Simulation summary

Task: estimate the HSE06 with spin–orbit coupling result for trigonal ordered Cd0.2Zn0.8Te (No. 156).
Answer: undoped Seebeck coefficient with scattering by density of states (900 K) -794 μV/K